post-perovskite MgGeO3 (space group Cmcm) (+0.75% uniaxial strain along [010]) was studied in rigid-ion Morse (force field), where its strain energy equals 0.498 meV per atom and its uniaxial stress (+ tensile, − compressive) equals 2.258 GPa. Within SevenNet-0 (machine-learned potential), TiPdAu6 intermetallic (space group C2/m, monoclinic) (uniaxially strained by -1% along [100]) is found to have a strain energy of 0.251 meV per atom and a uniaxial stress (+ tensile, − compressive) of -0.469 GPa. Within DFT (PBEsol), a sheet of ordered Hf0.25Zr0.25Ti0.5Se2 (uniaxial strain of -0.5% in the sheet plane, transverse to the shortest primitive vector) is found to have a strain energy of 0.291 meV per atom and a uniaxial stress as force per unit width (positive for tension) of -0.357 N/m. half-Heusler ZrRhBi ((001) in-plane biaxial strain of +2%, no out-of-plane cell relaxation) was studied in DFT (PBEsol), where its strain energy equals 15.80 meV per atom and its avg. in-plane stress (+ = tension) equals 5.627 GPa. Within DFT (PBEsol), Zn5S3Te2 (space group C2) (+1.5% uniaxial strain along [010]) is found to have a strain energy of 0.813 meV per atom and a uniaxial stress (+ tensile, − compressive) of 0.791 GPa. Within DFT (r2SCAN), scandium palladium antimonide (Sc2PdSb3) (space group P-4m2, tetragonal) (+1.5% biaxial strain parallel to (001)) (remark: doubtful) is found to have a strain energy of 4.667 meV per atom. Within DFT (r2SCAN), La2O2Se (space group I4/mmm, tetragonal) (-0.5% biaxial strain parallel to (001)) is found to have a strain energy of 0.674 meV per atom and an avg. in-plane stress (+ = tension) of -0.916 GPa. Within BEEF-vdW, ordered YSc0.5In0.5N2 (space group P4/mmm, tetragonal) (-1% biaxial strain parallel to (001)) is found to have a strain energy of 3.008 meV per atom and an avg. in-plane stress (+ = tension) of -3.457 GPa.